NiFe2TcO6 in Pc, monoclinic; r2SCAN+U; cell volume (20 atoms): 207.8 Å³; volume per atom: 10.39 Å³
Ag2CdSiTe4 in I-42m, tetragonal; r2SCAN+rVV10; conventional cell volume: 495.7 Å³; number of formula units Z: 2
KV2Br6 in P-31m, trigonal; SevenNet-0 (machine-learned potential); unit cell volume: 293.0 Å³; number of atoms in the cell: 9
KCuSe in P-6m2, hexagonal; r2SCAN+rVV10; volume of the unit cell (Z = 1): 70.86 Å³
WRuIrCu in Pmmm, orthorhombic; SevenNet-0 (machine-learned potential); volume of the unit cell: 56.88 Å³; number of formula units Z: 1
KSnClI2 in P21/m, monoclinic; r2SCAN+rVV10; unit cell volume: 347.2 Å³; number of formula units Z: 2
GdIr2Ga2 in I4/mmm, tetragonal; PBEsol; volume of the unit cell (10 atoms): 175.6 Å³
Y3InP2N2 in P4/mmm; PBEsol; unit-cell volume (8 atoms): 145.4 Å³; volume per atom: 18.17 Å³